DFT results

* CaGd4ON4 (space group I4/m): DFT (r2SCAN) me* (DOS) 0.35 m₀, effective density of states at the conduction band edge at room temperature 5.1e+18 cm^-3, energy separation to the next conduction band of the same spin 1.51 eV, energy separation to the opposite-spin conduction band minimum 0.58 eV, mh* 0.43 m₀, hole density-of-states effective mass 0.48 m₀
* AgZn3GaS5 (space group P1, No. 1), (021) face, AgZn3GaS4-terminated, with S beneath, from the bulk band edges: hybrid DFT (HSE06) E_vac − E_CBM 3.65 eV
* Y2ZnPt3 (space group R-3m, No. 166): PBEsol+SOC density of states within about 0.2 eV of the Fermi energy 0.473 states/eV per atom
* BaAg2SnSe3S (space group P1), holes: HSE06 + SOC thermopower S with 1e+18 carriers/cm³ at room temperature 374 uV/K, thermopower S with 1e+19 carriers/cm³ at room temperature 187 uV/K, thermopower S with 1e+20 carriers/cm³ at room temperature 57 uV/K
* LaUTiO6 (space group P-31c, No. 163): r2SCAN+U avg. Bader charge (La) 2.28 e, avg. Bader charge (U) 2.81 e, avg. Bader charge (Ti) 2.37 e, avg. Bader charge (O) -1.24 e
* MnWO4 (space group P2/c, No. 13): MS2 formation enthalpy -2.06 eV/atom [expt.: formation enthalpy -1305 kJ/mol (monoclinic, 298 K)]
* Ba2InAsS5 (space group Cmc21, No. 36): r2SCAN+rVV10 (remark: has imaginary modes) min. phonon freq. (imag. as negative) -152 cm⁻¹, largest phonon frequency in the Brillouin zone 381 cm⁻¹, highest zone-centre LO frequency 381 cm⁻¹
* PbMn4S8 (space group R-3m, No. 166): DFT (r2SCAN) formation enthalpy -0.78 eV/atom
* C10H14CuIS2 (space group C2/m, No. 12): r2SCAN+rVV10 hole effective mass mh* at 11° from [100] 15 m₀, m*h,b 22 m₀, hole effective mass at 11° from the normal to the ab plane 35 m₀
* Sc8CSe3S3 (space group R-3m, No. 166): DFT (r2SCAN) (remark: metallic, and in good metals electrons carry most of the heat) K/G 1.45, longitudinal wave velocity 6.43 km s⁻¹, sound velocity vT (shear mode) 3.86 km s⁻¹, average sound velocity 4.27 km s⁻¹, TD 473 K, theoretical minimum κL 1.1 W m-1 K-1
* Zr7RhIn2 (space group P4/mmm), neutral In vacancy: DFT (r2SCAN) M_tot(with vacancy) − M_tot(pristine) 0.00 μ_B
* NOCl (space group P21/c, No. 14), at 6 GPa: HSE12 theoretical energy band gap 2.91 eV